With r2SCAN, we obtain for intermetallic Ni₂AgGa (P4/mmm) a worst-axis ρ0λ of 26.0 ×10⁻¹⁶ Ω m².